Within HSE06+D3, Hf3ZrS8 (P2/m, #10) is found to have a conventional cell volume of 280.0 Å³, a number of atoms in the cell of 12 and a volume per atom of 23.34 Å³.
KMgFeH7 (R3, #146) was studied in PBE, where its conventional cell volume (hexagonal axes, 30 atoms) equals 294.6 Å³.
Zr2AlC MAX phase was studied in PET-MAD-S 1.6 (machine-learned potential), where its conventional cell volume equals 139.0 Å³, its number of formula units Z equals 2 and its volume per atom equals 17.37 Å³.
Within r2SCAN, La4RuRh2 (C2/m, #12) is found to have a conventional cell volume (14 atoms) of 359.2 Å³.
Within r²SCAN+D3(BJ)-ATM, Ba2ScO3Cl (P4/nmm, #129) is found to have a conventional cell volume of 259.9 Å³ and a number of formula units Z of 2.
Within r²SCAN+rVV10, CsNaBe2O3 (Cm, #8) is found to have a conventional cell volume (Z = 2) of 213.6 Å³ and a volume per atom of 15.26 Å³.
Within PBEsol, InGaPAs (P3m1, #156) is found to have a conventional cell volume of 287.8 Å³ and a number of atoms in the cell of 12.
Within r2SCAN, LiTaO3 (R-3c) is found to have a conventional cell volume (hexagonal axes, 30 atoms) of 318.2 Å³.
Within r²SCAN+rVV10, In2GeSe (I41/amd) is found to have a conventional cell volume (Z = 4) of 375.8 Å³.
MgCd2Se3 (Imm2) was studied in r²SCAN+rVV10, where its conventional cell volume (Z = 2) equals 330.7 Å³ and its volume per atom equals 27.56 Å³.
RbKSn8P6O24 (R3, #146) was studied in r2SCAN, where its conventional cell volume (hexagonal axes) equals 2086 Å³, its number of formula units Z equals 3 and its volume per atom equals 17.39 Å³.
NiMn2FeO6 (P1) was studied in r2SCAN, where its conventional cell volume equals 96.20 Å³, its number of atoms in the cell equals 10 and its volume per atom equals 9.620 Å³.
Mo4InB2P (P-6m2) was studied in r2SCAN, where its conventional cell volume equals 111.5 Å³ and its number of formula units Z equals 1.
Within SevenNet-l3i5 (machine-learned potential), Hf5N5O2 (C2/m) is found to have a conventional cell volume of 281.1 Å³ and a number of formula units Z of 2.
Within r2SCAN, Ti3Se (Cmcm, #63) is found to have a conventional cell volume (16 atoms) of 260.5 Å³.
perovskite KUO3 was studied in r2SCAN, where its conventional cell volume (5 atoms) equals 79.70 Å³.
RbAgPd2F6 (R32, #155) was studied in r2SCAN, where its conventional cell volume (hexagonal axes, 30 atoms) equals 450.0 Å³.
CuMnAsO6 (P-31c) was studied in r²SCAN+U, where its conventional cell volume equals 170.6 Å³ and its number of atoms in the cell equals 18.
K2Cu2CrTe4 (C2/m, #12) was studied in PET-OMat-S (machine-learned potential), where its conventional cell volume equals 495.6 Å³ and its number of formula units Z equals 2.
Within PBEsol, NaYZr2N4 (R-3m, #166) is found to have a conventional cell volume (hexagonal axes, 24 atoms) of 314.6 Å³.
ThC (Cm) was studied in r2SCAN, where its conventional cell volume equals 384.6 Å³ and its number of atoms in the cell equals 20.
GeSi7 (Cm, #8) was studied in PBEsol, where its conventional cell volume equals 325.2 Å³ and its number of atoms in the cell equals 16.
Au4NI (I-4m2, #119) was studied in r2SCAN, where its conventional cell volume (Z = 2) equals 239.5 Å³ and its volume per atom equals 19.96 Å³.
Sc2InN3 (Immm, #71) was studied in PET-MAD-S 1.6 (machine-learned potential), where its conventional cell volume equals 141.2 Å³ and its number of formula units Z equals 2.
Within LDA, ReMoO6 (Amm2, #38) is found to have a conventional cell volume of 186.2 Å³ and a number of atoms in the cell of 16.
Within HSE06+D3, TlInI2 (R-3m) is found to have a conventional cell volume (hexagonal axes) of 486.0 Å³ and a number of formula units Z of 3.
BaSrNb2O6 (Fm-3m, #225) was studied in SevenNet-l3i5 (machine-learned potential), where its conventional cell volume equals 561.3 Å³ and its number of formula units Z equals 4.
Within MACE-MPA-0+D3(BJ) (machine-learned potential), TeAsBr (P6_3mc, #186) is found to have a conventional cell volume (Z = 2) of 179.5 Å³.
Within r²SCAN+rVV10, Cs4Pd3Se2Br6 (C2/m) is found to have a conventional cell volume of 2078 Å³, a number of formula units Z of 4 and a volume per atom of 34.64 Å³.
Within r2SCAN, Cd6MgSe3Te4 (R3m) is found to have a conventional cell volume (hexagonal axes) of 1350 Å³ and a number of atoms in the cell of 42.
CeNiIn (P-62m, #189) was studied in r2SCAN, where its conventional cell volume (9 atoms) equals 189.8 Å³.
Within r2SCAN, Hf8Co4Sn3Sb (Cm, #8) is found to have a conventional cell volume of 620.4 Å³ and a number of atoms in the cell of 32.